Computed values

Pb2(HF2)(PF6)F2(10-1) surface [#2], top layer 2 F, then F, from the bulk band edges
functional: r²SCAN+rVV10
surface ionization potential (IP): 8.41 eV